Simulation summary

r²SCAN gives La2Pd2Pt (space group Immm) (remark: metallic, and in good metals electrons carry most of the heat) a bulk over shear modulus of 3.85, a longitudinal sound speed of 3.49 km/s, a transverse sound speed of 1.53 km/s, a mean sound speed of 1.73 km/s, a Debye temperature of 181 K and a minimum lattice thermal conductivity of 0.45 W/(m K).
DD-RSH-CAM predicts that an oxygen interstitial in KNa2O(OH) (space group I4mm) (remark: further charges may be stable) has a transition level above valence band (0/-2) of 4.32 eV and a transition level below conduction band (0/-2) of 1.82 eV.
PBEsol predicts that Al3B2P3As2 (space group R3m) has a volume of 18 Å³/atom.
r²SCAN predicts that Ti4Ta4SiGe3 (space group Amm2) (under biaxial strain of +2.4% in the (100) plane, other dimensions fixed) has a lowest optical phonon at the zone centre (negative if imaginary) of -46.29 cm⁻¹.